Simulation summary

- Sr2PtNi3 (R-3m): r²SCAN lowest zone-center optical phonon frequency (negative if imaginary) 82.44 1/cm
- Bi<sub>6</sub>WO<sub>12</sub> (R-3, rhombohedral): GGA-PBEsol lowest zone-center optical phonon frequency (negative if imaginary) 67.36 1/cm, average high-frequency dielectric constant 7.137, static refractive index n(0) averaged over directions 2.672, optical anisotropy Δn (n<sub>e</sub> − n<sub>o</sub>) -0.085
- NiGeSb (R-3m): PET-OMat-S (machine-learned potential) lowest zone-center optical phonon frequency (negative if imaginary) 28.08 1/cm
- SrCuNiZn2 (Cmcm): HSE lowest zone-center optical phonon frequency (negative if imaginary) 47.89 1/cm
- SrIrCuZn (R3m): HSE lowest zone-center optical phonon frequency (negative if imaginary) 65.80 1/cm
- TiMn2Ga (Fm-3m), +2.4% biaxial strain in the (001) plane, other dimensions held: MACE-MPA-0 (machine-learned potential) lowest zone-center optical phonon frequency (negative if imaginary) 178.6 1/cm
- ZrCoNiZn (F222, orthorhombic): PET-OMat-S (machine-learned potential) (remark: doubtful: it relaxed to a cell whose proportions differ from the given one's by over 8%) lowest zone-center optical phonon frequency (negative if imaginary) 154.9 1/cm
- Zn2SiO4 (I-42m): vdW-DF lowest zone-center optical phonon frequency (negative if imaginary) 132.2 1/cm
- PbSnTe<sub>2</sub> (R3m, rhombohedral): optB88-vdW lowest zone-center optical phonon frequency (negative if imaginary) 44.31 1/cm
- MgZn<sub>2</sub>SeTe<sub>2</sub> (P3m1, trigonal), +3.6% [0001] uniaxial strain: GGA-PBEsol lowest zone-center optical phonon frequency (negative if imaginary) 37.22 1/cm, mean phonon thermal conductivity κ<sub>ph</sub> at a temperature of 300 K 6.319 W m⁻¹ K⁻¹, in-plane (⊥ c) lattice thermal conductivity at 300 K 6.551 W m⁻¹ K⁻¹, c-axis lattice thermal conductivity at 300 K 5.855 W m⁻¹ K⁻¹, κ<sub>l</sub>,avg (300 K, no isotope scattering) 6.534 W m⁻¹ K⁻¹
- MgHg<sub>2</sub>ZnTe<sub>4</sub> (P3m1, trigonal), [11-20], [0001] shear strain component = +3.38%: HSE lowest zone-center optical phonon frequency (negative if imaginary) 21.02 1/cm
- CsAuHgTe<sub>2</sub> (Cmme, orthorhombic): HSE lowest zone-center optical phonon frequency (negative if imaginary) 23.77 1/cm
- FeCr<sub>2</sub>S<sub>4</sub> (iron thiochromite) (C2/m, monoclinic), (001)-plane biaxial strain: -2.4%: SevenNet-0 (machine-learned potential) lowest zone-center optical phonon frequency (negative if imaginary) 90.85 1/cm
- CdMg<sub>3</sub>S<sub>3</sub>Se (R3m, rhombohedral): GGA-PBEsol lowest zone-center optical phonon frequency (negative if imaginary) 37.34 1/cm, average high-frequency dielectric constant 4.766, static refractive index n(0) averaged over directions 2.183, optical anisotropy Δn (n<sub>e</sub> − n<sub>o</sub>) -0.019
- Ta2AgAl3 (P63/mmc): EAM (force field) (remark: doubtful: it relaxed to a cell whose proportions differ from the given one's by over 8%) lowest zone-center optical phonon frequency (negative if imaginary) -63.33 1/cm
- Ge<sub>5</sub>Sn<sub>3</sub>C<sub>6</sub> (Cm, monoclinic): GGA-PBEsol lowest zone-center optical phonon frequency (negative if imaginary) 34.77 1/cm
- W<sub>2</sub>STe<sub>3</sub> (P-3m1, trigonal): rVV10 lowest zone-center optical phonon frequency (negative if imaginary) 13.24 1/cm
- W<sub>2</sub>Se<sub>3</sub>Te (P3m1, trigonal), +3% (0001) biaxial strain, out-of-plane dimension fixed: rVV10 lowest zone-center optical phonon frequency (negative if imaginary) 17.91 1/cm
- Ba<sub>2</sub>La<sub>4</sub>SO<sub>7</sub> (R3m, rhombohedral), (0001)-plane biaxial strain: +3%: GGA-PBEsol lowest zone-center optical phonon frequency (negative if imaginary) 52.73 1/cm
- TaNiCu<sub>2</sub> (P4/mmm, tetragonal): PET-OMat-S (machine-learned potential) lowest zone-center optical phonon frequency (negative if imaginary) 128.3 1/cm
- Si<sub>5</sub>C (P3m1, trigonal), (0001)-plane biaxial strain: -1.6%: r²SCAN lowest zone-center optical phonon frequency (negative if imaginary) 108.5 1/cm
- InAl<sub>3</sub>P<sub>3</sub>Sb (P3m1, trigonal), fixed InGa<sub>3</sub>P<sub>3</sub>Sb cell: GGA-PBEsol lowest zone-center optical phonon frequency (negative if imaginary) 44.24 1/cm
- BeCu<sub>2</sub>BrCl<sub>3</sub> (Cm, monoclinic), (010)-plane biaxial strain: -2.4%: PET-OMat-S (machine-learned potential) lowest zone-center optical phonon frequency (negative if imaginary) 49.55 1/cm
- ScNi4Cu (F-43m): SevenNet-0 (machine-learned potential) lowest zone-center optical phonon frequency (negative if imaginary) 66.25 1/cm
- InAl<sub>2</sub>GaBAs<sub>5</sub> (Cm, monoclinic), (001)-plane biaxial strain: +2%: HSE lowest zone-center optical phonon frequency (negative if imaginary) 59.33 1/cm
- NbTiCN (R3m, rhombohedral), P = 7.5 GPa: PET-OMat-S (machine-learned potential) lowest zone-center optical phonon frequency (negative if imaginary) 165.3 1/cm
- WC-type zirconium monotelluride, (10-10)-plane biaxial strain: +2.4%: HSE lowest zone-center optical phonon frequency (negative if imaginary) 187.8 1/cm
- Ti<sub>4</sub>PtLi (P4/mmm, tetragonal): PET-OMat-S (machine-learned potential) lowest zone-center optical phonon frequency (negative if imaginary) 103.8 1/cm
- BaTeCl (C2/m, monoclinic): SevenNet-l3i5 (machine-learned potential) (remark: doubtful: it relaxed to a cell whose proportions differ from the given one's by over 8%) lowest zone-center optical phonon frequency (negative if imaginary) 36.26 1/cm
- TaNi<sub>5</sub> (F-43m, cubic): GGA-PBEsol lowest zone-center optical phonon frequency (negative if imaginary) 99.30 1/cm
- PtGe (platinum monogermanide) (P2<sub>1</sub>3, cubic): MACE-MPA-0 (machine-learned potential) lowest zone-center optical phonon frequency (negative if imaginary) 31.20 1/cm
- Sr<sub>2</sub>IrSnN<sub>2</sub> (Pmmm, orthorhombic): GGA-PBEsol lowest zone-center optical phonon frequency (negative if imaginary) -31.24 1/cm